Calculated properties

[r²SCAN] Zn2BeO3 [P63mc]: cell volume (Z = 6) = 356.8 Å³
[PET-MAD-S 1.6 (machine-learned potential)] HfMoO5 [Pmn21]: volume of the conventional unit cell (Z = 2) = 200.1 Å³